DFT results

Task: estimate the DFT (r2SCAN) result for a dilute Cu solute in V2C (P-3m1).
Answer: ΔH_sol(Cu) 2.37 eV, enthalpy of solution of Cu at saturation 2.37 eV, ΔV per Cu atom -0.1 Å3 and excess of the dissolution enthalpy at saturation over its element-referenced value 0.00 eV